Calculated properties

DD-RSH-CAM run on LiBeP (P4/nmm), Li antisite on the Be site finished: (0/-1) level relative to the valence band maximum = 0.03 eV, (0/-1) level's depth below the conduction band minimum = 1.90 eV